formula	space group	method	remark	result
Ga2CaBa2As4	C2/m, no. 12	HSE06 with spin–orbit coupling	-	undoped Seebeck coefficient (best conducting, 300 K) -881 μV/K; undoped Seebeck coefficient (best conducting, 600 K) -480 μV/K; undoped Seebeck coefficient (best conducting, 900 K) -341 μV/K; undoped Seebeck coefficient (second, 300 K) 493 μV/K; undoped Seebeck coefficient (second, 600 K) 415 μV/K; undoped Seebeck coefficient (second, 900 K) 370 μV/K
AuRbBr3	C2/m, no. 12	HSE06 with spin–orbit coupling	-	undoped Seebeck coefficient (600 K) -135 μV/K; undoped Seebeck coefficient (900 K) -88 μV/K
half-Heusler RhHfSb	-	r2SCAN with spin–orbit coupling	The undoped crystal's own electrons and holes change the coefficient by 10 μV/K or more up to 10¹⁸ per cm³ at 900 K, and the second set's often at heavier doping and lower temperature too. Those values hang on the gap, and on giving electrons and holes the same relaxation time. HSE06 gives these bands a gap of 1.44 eV	undoped Seebeck coefficient (600 K) 378 μV/K; undoped Seebeck coefficient (900 K) 230 μV/K
ZnSr2SbP	Cmc21, no. 36	r2SCAN with spin–orbit coupling	The undoped crystal's own electrons and holes change the coefficient by 10 μV/K or more up to 10¹⁸ per cm³ at 600 K and up to 10¹⁹ at 900 K, and the second set's often at heavier doping and lower temperature too. Those values hang on the gap, and on giving electrons and holes the same relaxation time. r2SCAN usually makes a gap too narrow. HSE06 gives these bands a gap of 0.62 eV	undoped Seebeck coefficient (300 K) 256 μV/K; undoped Seebeck coefficient (600 K) 136 μV/K; undoped Seebeck coefficient (900 K) 95 μV/K